Calculated properties

Ca6Se5 (C2/m, no. 12); HSE06; computed band gap: 0.89 eV
In2Zn2Se5 (P3m1, no. 156); r2SCAN+rVV10; net magnetic moment μ: 0.00 μB per atom
ZrTb2Rb2S6 (C2/m, no. 12); r2SCAN+rVV10 (remark: 4f levels left out); convex hull distance ΔE_hull: 0.0 meV/atom; crystal density: 4.15 g cm⁻³
glassy Al0.53La0.47O1.5; r2SCAN+rVV10 (remark: a learned potential made the glass); constant-volume specific heat (harmonic approximation, 500 K): 0.529 J/g·K; constant-volume specific heat (harmonic approximation, 600 K): 0.549 J/g·K
Mg2BaP2O8 (P-3, no. 147); PBEsol; lowest zone-center optical phonon frequency (negative if imaginary): 61.39 1/cm; ε_∞ (isotropic average): 2.505; n_∞ (orientational average): 1.583; refractive index difference n_e − n_o: 0.005
Eu2Tc2O7 (Fd-3m); r2SCAN; europium 5d occupation number per atom: 1.0; normalized first moment of the occupied Eu 5d projected density of states about E_F: -4.38 eV; europium 4f occupation number per atom: 6.4; normalized first moment of the occupied Eu 4f projected density of states about E_F: -1.13 eV; technetium 4d occupation number per atom: 4.7; normalized first moment of the occupied Tc 4d projected density of states about E_F: -3.86 eV
ordered Ba0.5Ca0.5SeO4 (R-3, no. 148); r2SCAN; F_vib(50 K): 68 meV/atom; F_vib(100 K): 66 meV/atom; F_vib(200 K): 53 meV/atom; F_vib(298 K): 32 meV/atom; F_vib(600 K): -66 meV/atom; F_vib(1000 K): -251 meV/atom
AgSrSF (P4/nmm, no. 129); r2SCAN (remark: has imaginary modes); min. phonon freq. (imag. as negative): -9 1/cm; phonon cut-off frequency ν_max: 380 1/cm; highest longitudinal-optic mode frequency at the Brillouin zone centre: 380 1/cm
Fe16Sr16O47 (I4/mmm, no. 139); r2SCAN+U; B_0: 160 GPa
Na4OI2(001) grown on Ag2O(100); r2SCAN+rVV10 with HSE06 band edges; band offset VBM(Na4OI2) − VBM(Ag2O): -0.683 eV; band offset CBM(Na4OI2) − CBM(Ag2O): 2.01 eV
Ti4SnC2 (R-3m); r2SCAN; CIELAB lightness L*: 71; CIE a*: 5; CIELAB b*: -5; C*: 7
MgHg2Te3 (Cmc21); r2SCAN+rVV10; K/G: 3.28; longitudinal acoustic velocity: 2.97 km s⁻¹; shear wave velocity: 1.38 km s⁻¹; mean sound velocity v_m: 1.56 km s⁻¹; Debye temperature θ_D: 143 K; minimal lattice thermal conductivity (k_min): 0.30 W m-1 K-1
GaZr2Sb3 (P-4m2, no. 115); r2SCAN; C_abs/V of a small sphere in water (400–700 nm): 8.6 μm²/μm³; C_abs/V of a small sphere in water (700–1350 nm): 5.8 μm²/μm³
ZnNb6Ta (Amm2, no. 38); r2SCAN; shortest Nb–Nb distance: 2.82 Å; Ta–Nb nearest-neighbor distance: 2.82 Å; Ta–Zn nearest-neighbor distance: 2.84 Å
Sr3Sc2O7 (I4/mmm); LDA; near-Fermi-level density of states (DOS, window half-width ≈ 0.4 eV): 0.851 states/eV per atom
CuZnS2O8 (P21/c, no. 14); r2SCAN+U; convex hull distance ΔE_hull: 0.0 meV/atom; crystal density: 3.87 g cm⁻³